Simulation summary

When CaYPt2 in P4/mmm is calculated with PBEsol with spin–orbit coupling, the phonon energy below which half of the resistivity at 77 K lies is 7.2 meV.
We ran DFT (r2SCAN) on PuIn$_3$ in Pm$\bar{3}$m and found that its density is 9.72 g/cm³, its energy above competing phases is -66 meV/atom, its cohesive energy is 3.04 eV/atom and its states at Fermi level is 0.69 per eV per atom. In the lab, PuIn3 (Pm-3m) shows a density of 9.9 g/cm³ (partially ordered AuCu3 type, X-ray).
We ran r2SCAN+rVV10 with dielectric-dependent hybrid r2SCAN band edges on cubic ZnSe(110) on cubic Ge(110), coincidence cell 2 (remark: this method missed its lab check) and found that its valence offset (film less substrate) is -1.79 eV and its conduction offset (film less substrate) is 0.35 eV. In the lab, the interface of Ge with ZnSe shows a valence band offset of 1.47 eV (in size, average of several experiments, no intralayer) and a conduction band offset of 0.51 eV (in size, average value, amorphous and crystalline Ge, photoemission).
We ran DFT (r2SCAN) on rock salt lanthanum bismuthide and found that its density of states within about 0.4 eV of the Fermi level is 0.126 states/eV per atom.
When VCrMn$_4$Co$_6$B$_6$ in Pmm2 (double counting: fixed, bands: r2scan, kelvin: 600) is calculated with r2SCAN+DMFT at 600 K with a fixed double counting, the magnetic ions' share of the states at the poorer edge of the gap by DMFT, taken as 0 if there is no gap or a wide band sets it is 0.00 %.
When Rh7Ni in Immm is calculated with DFT (r2SCAN), the magnetic moment is 0.40 μB per atom.
When CaPtTeO$_6$ in P$\bar{3}$1c is calculated with DFT (r2SCAN), the distance to the next valence band is 0.00 eV.
When HgCd$_2$Te$_3$ in Cc is calculated with r2SCAN+rVV10, the bulk modulus is 43 GPa.
We ran DFT (r2SCAN) on Ni$_2$Cu$_2$Zn in C2/m and found that its interband ε2 (3 eV) is 11 and its interband ε2 (5 eV) is 8.3.
We ran DFT (r2SCAN) on ErNi₂B₂ in C2/c and found that its plasma frequency is 3.50 eV, its rms Fermi velocity is 3.45 ×10⁵ m/s, its resistivity times mean free path is 15.4 ×10⁻¹⁶ Ω m², its lowest plasma frequency is 2.66 eV, its highest plasma frequency is 4.06 eV and its resistivity times mean free path along best axis is 12.1 ×10⁻¹⁶ Ω m².
When NbVO$_5$ in Pnma is calculated with DFT (r2SCAN), the shear modulus is 43.1 GPa, the Young's modulus is 115 GPa, the Poisson ratio is 0.33, the density is 3.22 g/cm³, the hydrostatic bulk modulus is 114 GPa and the universal anisotropy index is 0.30.
When C2/m Ni3Sn4(001) on Pm-3m Ti3AlC(100) is calculated with r2SCAN+rVV10, the work of separation is 3.22 J/m², the shortest distance across is 1.91 Å and the contact potential is -0.02 eV.
We ran r2SCAN+rVV10 on C$_{17}$H$_{38}$N$_4$O$_3$ in P1 and found that its electrons per atom (filled shells, N 2p) is 3.5 and its band centre from the valence band top (filled shells, N 2p) is -4.16 eV.
When F incorporated on the O sublattice in PrOBr (praseodymium oxybromide) in P4/nmm is calculated with hybrid DFT (HSE06) (remark: further charges may be stable; 4f levels left out), the transition level above valence band (+1/-1) is 5.31 eV and the transition level below conduction band (+1/-1) is 0.21 eV.
We ran DFT (r2SCAN) on Nd$_2$Ni$_2$In in P4/mbm and found that its permittivity at 633 nm (ε1) is -2.7 and its permittivity at 633 nm (ε2) is 19.
When KAuF$_5$ in P$\bar{1}$ is calculated with hybrid DFT (HSE06), the calculated band gap is 3.42 eV.